Calculated properties

Compound	Symmetry	Theory	Calcium electric field gradient (Vzz) [×10²¹ V/m²]	Calcium electric field gradient (EFG) asymmetry parameter	Magnitude of the Ca quadrupole coupling constant [MHz]	max. NQR freq. (Ca) [MHz]	Cobalt electric field gradient (Vzz) [×10²¹ V/m²]	Cobalt electric field gradient (EFG) asymmetry parameter
CaCo2P2	I4/mmm	DFT (r2SCAN)	-0.97	0.00	0.956	0.205	-2.14	0.00